First-principles data

Compound & Space group & Theory & Result \\
\hline
trirutile Fe2TeO6 & - & r2SCAN+U & cell volume V (18 atoms) 194.6 Å³; volume per atom 10.81 Å³ \\
CaCsClI2 & P4/mmm & DFT-PBE & cell volume (Z = 1) 214.3 Å³ \\